Crystal; Space group; Method; Result
Bi2Sb2PoSe2; R-3m; r²SCAN+D4; "volume of the conventional unit cell (hexagonal axes) 664.4 Å³; number of atoms in the cell 21; volume per atom 31.64 Å³"
Cu2PbO2; #15; PET-MAD-S 1.6 (machine-learned potential); "volume of the conventional unit cell 299.0 Å³; number of formula units Z 4"
ilmenite-type KSbO3; -; optB86b-vdW; "volume of the conventional unit cell (hexagonal axes) 467.4 Å³; number of formula units Z 6"
Mg3Ag7Ga2; #139; DFT-r2SCAN; "volume of the conventional unit cell 414.7 Å³; number of formula units Z 2"
Ti5MnSb2; #140; DFT-r2SCAN; "volume of the conventional unit cell (32 atoms) 565.8 Å³; volume per atom 17.68 Å³"
LiMn3P2; #115; DFT-r2SCAN; "volume of the conventional unit cell (Z = 1) 93.30 Å³; volume per atom 15.55 Å³"
Pb2CdHg3Se2Te4; #8; DFT-PBEsol; "volume of the conventional unit cell 778.2 Å³; number of formula units Z 2; volume per atom 32.42 Å³"
W3N; #182; DFT-r2SCAN; volume of the conventional unit cell (8 atoms) 105.7 Å³
Ga2Al2PSb2As; #25; GAM; "volume of the conventional unit cell (8 atoms) 212.4 Å³; volume per atom 26.56 Å³"
NbMn2P12; C2/c; DFT-r2SCAN; "volume of the conventional unit cell 897.0 Å³; number of formula units Z 4"
GaGeAsTe; #160; r²SCAN+rVV10; "volume of the conventional unit cell (hexagonal axes, Z = 3) 322.4 Å³; volume per atom 26.87 Å³"
Ti3Mn; Immm; r²SCAN+rVV10; "volume of the conventional unit cell 120.2 Å³; number of atoms in the cell 8"
Li2FeSiO4; #13; r²SCAN+U; volume of the conventional unit cell (16 atoms) 136.5 Å³
K3NaSn3Se8; #125; vdW-DF2; volume of the conventional unit cell (Z = 2) 1009 Å³
Mn14CrCo; #123; DFT-r2SCAN; volume of the conventional unit cell (16 atoms) 167.7 Å³
Ti4SiPd; #187; PET-OMat-S (machine-learned potential); "volume of the conventional unit cell 95.27 Å³; number of formula units Z 1; volume per atom 15.88 Å³"
InNi7O12; #204; DFT-r2SCAN; volume of the conventional unit cell (Z = 2) 362.4 Å³
GaAl2P3; #9; DFT-r2SCAN; "volume of the conventional unit cell (Z = 4) 491.3 Å³; volume per atom 20.47 Å³"
Nb6GeTe; #200; DFT-r2SCAN; "volume of the conventional unit cell 141.4 Å³; number of atoms in the cell 8"
BeHgZn8Se6Te4; #5; DFT-PBEsol; "volume of the conventional unit cell (40 atoms) 977.2 Å³; volume per atom 24.43 Å³"
Mg6Pt2Ag; P-3m1; DFT-r2SCAN; volume of the conventional unit cell (9 atoms) 158.4 Å³
ZnGeO3; Pnma; DFT-r2SCAN; volume of the conventional unit cell (20 atoms) 186.2 Å³
HfSe4; #124; DFT-PBEsol; volume of the conventional unit cell (Z = 2) 237.3 Å³
MgPb3TeS2Se; #1; DFT-PBEsol; volume of the conventional unit cell (Z = 2) 421.9 Å³
HfZrTi2Pd2; #99; DFT-PBEsol; "volume of the conventional unit cell 104.0 Å³; number of atoms in the cell 6"
Cs2Te2; #55; DFT-r2SCAN; "volume of the conventional unit cell 367.5 Å³; number of formula units Z 2"
Ta7S12; #12; r²SCAN+D4; "volume of the conventional unit cell 710.6 Å³; number of formula units Z 2; volume per atom 18.70 Å³"
ZnSnPAs; #160; DFT-PBEsol; "volume of the conventional unit cell (hexagonal axes, 12 atoms) 282.6 Å³; volume per atom 23.55 Å³"
Sr2ScAg3; P4/mmm; HSEsol; "volume of the conventional unit cell 152.6 Å³; number of formula units Z 1; volume per atom 25.44 Å³"
Ga2BP3; #156; SCAN; "volume of the conventional unit cell 103.5 Å³; number of formula units Z 1"
Bi; Cmmm; r²SCAN+rVV10; volume of the conventional unit cell (12 atoms) 408.5 Å³
Cs2HfF6; #164; PBE+D3; volume of the conventional unit cell (9 atoms) 181.5 Å³